Computed values

With r²SCAN+U, we obtain for PuRb3Cl6 [#14] a mean Bader atomic volume of rubidium of 29.4 Å^3, a mean Bader atomic volume of plutonium of 20.4 Å^3 and a mean Bader atomic volume of chlorine of 38.0 Å^3.

Calculations on a Nb substitutional on Ge (NbGe) in nickel orthogermanate (Ni2GeO4) [#227] (on 1 of 4 sublattice sites) with DFT-r2SCAN yield a unit cell dimension a of 8.296 Å, an average bond length at the dopant site (4 nearest neighbors) of 1.887 Å and a ΔV/V (per-atom volumes) of 2.731 %.